Simulation summary

Compound  Symmetry  Theory  Result
ZrMoO5  C2/c  r²SCAN  conventional cell volume 461.7 Å³; number of atoms in the cell 28
BaGa2Se2Te2  Cccm  r²SCAN  conventional cell volume (Z = 4) 925.8 Å³